We ran r²SCAN+U on SrNi₂Fe(PO₄)₃ (Imma) (temperature: 600 K) and found that its phonon frequency at which cumulative κ_lat reaches 50% of the total is 62 cm^-1 and its phonon frequency at which cumulative κ_lat reaches 90% of the total is 227 cm^-1. We ran r²SCAN on CdAl4As4Se (R3m) (remark: without LO-TO splitting) and found that its highest Γ-point phonon frequency is 392 cm^-1. When Hg₂SeO₂F₂ (P2/c) is calculated with r²SCAN+rVV10, the energy above the convex hull is 27 meV atom⁻¹, the cohesive energy is 2.75 eV/atom, the volumetric mass density is 7.53 g/cm^3 and the formation energy with SOC is -1.074 eV/atom. When copper phosphide (Cu₄P) (I4/m) is calculated with SOGGA, the wavenumber of the lowest-lying optical phonon at the Brillouin zone centre (negative if imaginary) is 118.3 cm^-1. We ran r²SCAN on intermetallic Mg₈PdZn₂ (C2/m) and found that its Zn quadrupolar coupling magnitude is 6.16 MHz and its highest nuclear quadrupole resonance frequency of zinc is 1.74 MHz. We ran r²SCAN+rVV10 on rhombohedral Bi₃Se₄(0001)/hexagonal ZnS(0001)A [4H polytype] and found that its shortest interatomic distance across the interface is 2.47 angstrom and its interface dipole Δ is 0.402 eV. We ran r²SCAN+rVV10 on hexagonal MnAs(101̄1)/cubic CoSi₂(111) and found that its work of separation W_sep is 2.22 J m-2, its shortest interatomic distance across the interface is 2.35 angstrom and its ΔΦ (MnAs relative to CoSi₂) is -1.66 eV. When Cs₃Fe₂AuAl₂H₁₂ (P1̄) is calculated with r²SCAN+rVV10, the calculated bandgap is 1.8 eV. When Hf3Si (Pm-3n) is calculated with r²SCAN, the calculated bandgap is 0.0 eV. When phosphenic fluoride (P2₁2₁2₁) is calculated with r²SCAN+rVV10 (remark: without LO-TO splitting), the highest Γ-point phonon frequency is 1404 cm^-1. When H₂AlCl₅ (P1) is calculated with rev-vdW-DF2, the me* is 0.49 mₑ. We ran r²SCAN on copper hafnium sulfide (Cu₄Hf₇S₁₆) (R3m) and found that its electron mass m* in the basal (ab) plane is 0.44 mₑ and its electron effective mass along [001] is 0.37 mₑ.